First-principles data

Formula, Symmetry, Functional, Harmonic heat capacity at 298 K by a learned potential [J/(mol K)]
Li2Lu2Y4N7, R-3m, "a learned potential, harmonic, at constant volume, without any electrons' part, on a structure that the potential relaxed and DFT didn't", 302